{"formula": "Cs2P2Se6", "sg": "Immm", "case": "at 300 K", "xc": "r2SCAN+rVV10", "κ-weighted median phonon group velocity for transport along the least conductive direction [km/s]": 0.97, "κ-weighted median phonon lifetime for transport along the least conductive direction [ps]": 7.8}
{"formula": "Ti(PO4)F", "sg": "C2/c", "case": "at 600 K", "xc": "r²SCAN", "κ-weighted median phonon group velocity for transport along the least conductive direction [km/s]": 1.9, "κ-weighted median phonon lifetime for transport along the least conductive direction [ps]": 1.5}